DFT results

Compound & Symmetry & Method & Volume of the unit cell [Å³] & Number of formula units Z \\
\hline
WNi3 & P63/mmc & optPBE-vdW & 96.78 & 2 \\